r2SCAN meta-GGA predicts that CaPbTi₂O₆ [Amm2, #38] has a theoretical smallest direct band-gap energy Eg,dir of 2.74 eV and a theoretical SOC-corrected band gap of 2.71 eV.
r2SCAN + SOC gives Ti6Fe5Ni [Cmmm] a magnetocrystalline anisotropy energy per unit volume of 0.025 MJ/m³, a MCA energy of 0.0041 meV per magnetic atom and a magnetization due to electron spin of 0.15 T.
HSE06 hybrid DFT predicts that HfTa₃Si₂C₆ [P3m1, #156] has a theoretical band gap of 0.00 eV.
HSE06+D3 gives Al₂TeS₄ [C2/m, #12] a B0 of 15 GPa.
r2SCAN+U predicts that Sr₄Ti₄O₁₁ [Pmm2, #25] has a resistivity × MFP, worst axis of 42.9 ×10⁻¹⁶ Ω m² and a spin polarization of the current of 90 %.
HSE06 hybrid DFT predicts that O vacancy in La4Zr3O12 [P1] (site 1a at 0.66 0.49 0.18) has a (-/2-) level relative to the valence band maximum of 5.33 eV and a (-/2-) level's depth below the conduction band minimum of 0.14 eV.
r2SCAN+U predicts that CsCrUO₆ [P2₁/c, #14] has a mh* (∥ b) of 13 mₑ.
GGA-PBEsol gives Na₂BeGeSe₃S [P1, #1] (+1.5% biaxial strain in the (001) plane, other dimensions held) a strain energy of 2.814 meV per atom and an avg. in-plane stress (+ = tension) of 1.276 GPa.
HSE06 hybrid DFT predicts that Sr₂UO₄ [Pbam, #55] has a largest unsigned sphere-projected magnetic moment among uranium sites of 1.62 μ_B.
r2SCAN meta-GGA predicts that Zr₁₂InSn₃ [P4/mmm, #123] has a nearest-neighbour Zr–Sn distance of 3.14 Å, a NN Zr–Zr separation of 3.14 Å and a nearest-neighbour Zr–In distance of 3.16 Å.
r2SCAN meta-GGA gives TbIrGe₂ [Immm, #71] a B0 of 135 GPa.
r2SCAN meta-GGA gives AuIn5S8 [F-43m] a B/G of 3.44, a longitudinal sound velocity of 4.46 km/s, a transverse sound velocity of 2.04 km/s, an average speed of sound of 2.30 km/s, a Debye characteristic temperature of 241 K and a lower limit of lattice thermal conductivity of 0.59 W/(m K).
r2SCAN+rVV10 predicts that In₃AsSe₃ [Pmn2₁, #31] has an a-axis electron effective mass of 0.10 mₑ, an effective mass of electrons along the crystallographic c axis of 0.13 mₑ and a conduction-band effective mass along b of 0.13 mₑ.
r2SCAN+rVV10 with HSE06 band edges gives the 2D heterostructure PtTeSe/MoₓW₁₋ₓTe₂ (x = 0.75) a CBM of PtTeSe relative to Mo₀.₇₅W₀.₂₅Te₂ of -0.593 eV.
As measured, CdSe (wurtzite, P63mc) has a surface ionisation energy of 6.5 eV. HSE06 hybrid DFT gives the (112̄0) hexagonal CdSe surface (terminated by CdSe over CdSe, from the bulk band edges) a surface ionisation energy of 6.23 eV.
r2SCAN meta-GGA gives the (123̄0) MgBe₁₃Te₁₄ surface [P3, #143] a surface energy per unit area of 0.37 J m-2.